| formula | space group | method | result |
|---|---|---|---|
| AsBaPt | P-6m2, #187 | r2SCAN+rVV10, harmonic | first phonon band gap edge ratio from r2SCAN (upper/lower, 1 when there is no gap) 1.53; r2SCAN zero-point vibrational energy 19.2 meV/atom; r²SCAN-calculated S_vib at 298 K 137.4 J/(mol K); harmonic heat capacity CV at 298 K (r2SCAN) 72.9 J/(mol K) |
| Al(OH)F2·H2O | Cmc21, #36 | r2SCAN+rVV10, harmonic | first phonon band gap edge ratio from r2SCAN (upper/lower, 1 when there is no gap) 1.09; r2SCAN zero-point vibrational energy 163.7 meV/atom; r²SCAN-calculated S_vib at 298 K 87.2 J/(mol K) |